Calculations on La on Ca's site in Ca4(CN2)N2 [Pnma] (site 4c at 0.14 0.25 0.76, in the growth that favours it most) with r2SCAN with HSE06 band edges yield a formation energy with Fermi level at valence band top (charge +1) of -1.57 eV.
With r2SCAN with HSE06 band edges, we obtain for a native As interstitial (As_i) in monoclinic GeAs2O4 [No. 14] (defect formation energy minimized over growth conditions) (remark: further charges may be stable) a formation energy with Fermi level at valence band top (charge -3) of 9.45 eV.
With r2SCAN+rVV10 with HSE06 band edges, we obtain for O vacancy in C10H8Dy2N4O14S [C2/c] (site 8f at 0.24 0.4 0.68, in equilibrium with the phases into which the crystal would decompose) (remark: further charges may be stable) a formation energy with Fermi level at valence band top (charge +2) of -1.87 eV and a formation energy with Fermi level at valence band top (charge 0) of 1.62 eV.
With r2SCAN with HSE06 band edges, we obtain for substitutional O on the P site (O_P) in orthorhombic barium gold phosphide (BaAu2P4) [No. 70] (defect formation energy minimized over growth conditions) a formation energy with Fermi level at valence band top (charge +1) of 2.70 eV, a formation energy with Fermi level at valence band top (charge 0) of 3.28 eV and a formation energy with Fermi level at valence band top (charge -1) of 3.58 eV.
With r2SCAN with HSE06 band edges, we obtain for substitutional Mg on the Sc site (Mg_Sc) in trigonal copper scandium sulfide (CuScS2) [No. 156] (defect formation energy minimized over growth conditions) a formation energy with Fermi level at valence band top (charge 0) of 0.83 eV and a formation energy with Fermi level at valence band top (charge -1) of 0.87 eV.
With r2SCAN with HSE06 band edges, we obtain for N on O's site in BaHf(PO4)2 [C2/m] (site 8j at 0.03 0.26 0.31, in the growth that favours it most) a formation energy with Fermi level at valence band top (charge 0) of 2.44 eV and a formation energy with Fermi level at valence band top (charge -1) of 4.95 eV.
With r2SCAN with HSE06 band edges, we obtain for substitutional N on the O site (N_O) in monoclinic CaMg(AsO4)F [No. 15] (at (0.11, 0.22, 0.62), Wyckoff 8f, defect E_form minimized over allowed chemical potentials) a formation energy with Fermi level at valence band top (charge 0) of 3.59 eV and a formation energy with Fermi level at valence band top (charge -1) of 6.51 eV.
Calculations on substitutional C on the O site (C_O) in tetragonal barium copper oxide (BaCu2O2) [No. 141] (defect formation energy minimized over growth conditions) with r2SCAN with HSE06 band edges yield a formation energy with Fermi level at valence band top (charge -2) of 12.22 eV.
Calculations on substitutional Tm on the Mg site (Tm_Mg) in struvite (NH4MgPO4·6H2O) (in equilibrium with the host's decomposition products) with r2SCAN+rVV10 with HSE06 band edges yield a formation energy with Fermi level at valence band top (charge +1) of -1.76 eV and a formation energy with Fermi level at valence band top (charge -1) of 8.11 eV.
Calculations on a native Se interstitial (Se_i) in α-As2Se3 (defect formation energy minimized over growth conditions) with r2SCAN+rVV10 with HSE06 band edges yield a formation energy with Fermi level at valence band top (charge +3) of 0.72 eV, a formation energy with Fermi level at valence band top (charge +2) of 0.36 eV, a formation energy with Fermi level at valence band top (charge +1) of 1.22 eV, a formation energy with Fermi level at valence band top (charge 0) of 1.11 eV, a formation energy with Fermi level at valence band top (charge -1) of 3.07 eV and a formation energy with Fermi level at valence band top (charge -2) of 4.61 eV.
Calculations on Al on Zn's site in ZnBeSi2N4 [I-4] (in the growth that favours it most) with r2SCAN with HSE06 band edges yield a formation energy with Fermi level at valence band top (charge +1) of -2.92 eV and a formation energy with Fermi level at valence band top (charge 0) of 1.79 eV.
With r2SCAN+rVV10 with HSE06 band edges, we obtain for Ba vacancy in BaGa2Se4 [Cccm] (in the growth that favours it most) (remark: further charges may be stable) a formation energy with Fermi level at valence band top (charge 0) of 2.47 eV, a formation energy with Fermi level at valence band top (charge -1) of 2.92 eV and a formation energy with Fermi level at valence band top (charge -2) of 3.81 eV.
With r2SCAN with HSE06 band edges, we obtain for Al on Zn's site in BeZnSi2P4 [I-4] (in the growth that favours it most) a formation energy with Fermi level at valence band top (charge +1) of -1.05 eV and a formation energy with Fermi level at valence band top (charge 0) of 0.86 eV.
Calculations on a vacant Zn site (Va_Zn) in tetragonal Zn2SnSiAs4 [No. 82] (2a (0, 0, 0), allowed μi giving the lowest defect ΔHf) with r2SCAN with HSE06 band edges (remark: further charges may be stable) yield a formation energy with Fermi level at valence band top (charge +1) of 2.06 eV and a formation energy with Fermi level at valence band top (charge -2) of 2.55 eV.
Calculations on Si on Ge's site in AgGeSiP3 [Cm] (in the growth that favours it most) with r2SCAN with HSE06 band edges (remark: Its formation energy is below zero at every Fermi level, so either the crystal takes up this defect in bulk, or a competing phase that would limit it isn't listed) yield a formation energy with Fermi level at valence band top (charge 0) of -0.13 eV and a formation energy with Fermi level at valence band top (charge -2) of 1.24 eV.